B6 Hf1 O18 Sr7 [R3̄, #148], (314̄2) facet, terminated by 2 O, with O and BO beneath
functional: DFT (r2SCAN)
filled surface states above valence top: 1.28 eV
empty surface states below conduction bottom: 0.63 eV
tensile surface stress averaged over directions: 0.6 N/m

Al2 Mo1 O6 [P4₂/mnm, #136], (110) facet, terminated by O (out of 3 O), with 2 O (out of 3 O) and Al₄Mo₂O₆ beneath
functional: DFT (r2SCAN)
filled surface states above valence top: 0.27 eV
tensile surface stress averaged over directions: 1.3 N/m

K1 O6 Se2 Y1 [Pnma, #62], (001) facet, terminated by 2 O, with Se and Y beneath
functional: DFT (r2SCAN)
filled surface states above valence top: 0.23 eV
tensile surface stress averaged over directions: 0.1 N/m

Co3 Mg2 O8 [P1̄, #2], (001) facet, Mg-terminated, with 4 O beneath
functional: r2SCAN+U
filled surface states above valence top: 0.26 eV
tensile surface stress averaged over directions: -3.0 N/m

phosphophyllite (Zn₂Fe(PO₄)₂·4H₂O), (102) facet, O-terminated, with H beneath
functional: r2SCAN+U
filled surface states above valence top: 0.27 eV
tensile surface stress averaged over directions: 0.1 N/m

K2NiF4-type Rb2MgF4 [I4/mmm], (100) surface, ending in Rb2MgF4 over Rb2MgF4
functional: DFT (r2SCAN)
filled surface states above valence top: 0.64 eV
tensile surface stress averaged over directions: 0.8 N/m

strontium metaniobate [C2/m, #12], (010) facet, SrNb₂O₆-terminated, with SrNb₂O₆ beneath
functional: DFT (r2SCAN)
filled surface states above valence top: 0.45 eV
tensile surface stress averaged over directions: 1.3 N/m

Al1 La3 O6 [Cmc2₁, #36], (110) facet, O-terminated, with La and O beneath
functional: DFT (r2SCAN)
filled surface states above valence top: 0.23 eV
empty surface states below conduction bottom: 0.91 eV
tensile surface stress averaged over directions: 0.1 N/m

orthorhombic dibarium silicate, (101) facet, terminated by 2 O, with Ba beneath
functional: DFT (r2SCAN)
filled surface states above valence top: 0.68 eV
empty surface states below conduction bottom: 1.70 eV
tensile surface stress averaged over directions: 0.1 N/m

Mn1 O2 Rb1 [P1̄, #2], (100) facet, Rb-terminated, with Rb and Rb beneath
functional: r2SCAN+U
filled surface states above valence top: 0.16 eV
tensile surface stress averaged over directions: 0.4 N/m

La2Ti2O7 [Cmc21], (100) surface, ending in La2Ti2O7 over La2Ti2O7
functional: DFT (r2SCAN)
filled surface states above valence top: 0.29 eV
tensile surface stress averaged over directions: 1.1 N/m

PrHo3S6 [P21/m], (30-1) surface, ending in S over 2 S
functional: DFT (r2SCAN)
remark: 4f levels left out
filled surface states above valence top: 0.51 eV
empty surface states below conduction bottom: 0.18 eV
tensile surface stress averaged over directions: 1.1 N/m

Ge2 O7 Sr2 Zn1 [P4̄2₁m, #113], (100) facet, terminated by half a plane of ZnO, with O beneath
functional: DFT (r2SCAN)
filled surface states above valence top: 0.36 eV
empty surface states below conduction bottom: 0.24 eV
tensile surface stress averaged over directions: 0.0 N/m

podlesnoite (BaCa₂(CO₃)₂F₂), (100) facet, terminated by half a plane of BaF₂, with CaO beneath
functional: DFT (r2SCAN)
filled surface states above valence top: 0.18 eV
tensile surface stress averaged over directions: 0.0 N/m

Cu1 O1 Te1 Y1 [P4/nmm, #129], (102) facet, CuO-terminated, with Te beneath
functional: DFT (r2SCAN)
filled surface states above valence top: 0.51 eV
tensile surface stress averaged over directions: 1.0 N/m

rhombohedral sodium hexafluoroarsenate(V), (011̄2) facet, F-terminated, with 2 F beneath
functional: DFT (r2SCAN)
filled surface states above valence top: 0.16 eV
tensile surface stress averaged over directions: 0.1 N/m

calcium chromite [Pnma, #62], (001) facet, O-terminated, with CaO beneath
functional: r2SCAN+U
filled surface states above valence top: 1.14 eV
empty surface states below conduction bottom: 0.61 eV
tensile surface stress averaged over directions: -0.4 N/m

Rb3Er(PO4)2 [P-3m1], (01-11) surface, ending in half a plane of Rb over O
functional: DFT (r2SCAN)
filled surface states above valence top: 0.47 eV
tensile surface stress averaged over directions: 0.8 N/m

lanthanum dicyanamide [Cmcm, #63], (001) facet, N-terminated, with 2 C beneath
functional: DFT (r2SCAN)
filled surface states above valence top: 0.21 eV
tensile surface stress averaged over directions: 0.3 N/m

Sr-hardystonite (distrontium zinc disilicate), (101) facet, terminated by O (out of SiO₃), with Sr, SiO₂ (out of SiO₃) and ZnO beneath
functional: DFT (r2SCAN)
filled surface states above valence top: 0.33 eV
empty surface states below conduction bottom: 0.11 eV
tensile surface stress averaged over directions: 0.1 N/m

Ca1 Mg3 N4 Si1 [I4₁/a, #88], (101) facet, Mg-terminated, with Mg (out of MgN), MgN, N (out of MgN) and CaMg beneath
functional: DFT (r2SCAN)
filled surface states above valence top: 0.33 eV
empty surface states below conduction bottom: 1.38 eV
tensile surface stress averaged over directions: 1.8 N/m

Cs2ZnBr4 [Pnma], (100) surface, ending in Cs over 2 Br, Br, Zn and Cs
functional: r2SCAN+rVV10
filled surface states above valence top: 0.61 eV
tensile surface stress averaged over directions: 0.1 N/m